Simulation summary

According to r2SCAN, Fe5Co3 in Cmmm has a stiffness matrix element C44 of 88.2 GPa, a stiffness matrix element C55 of 151 GPa and a stiffness matrix element C66 of 152 GPa.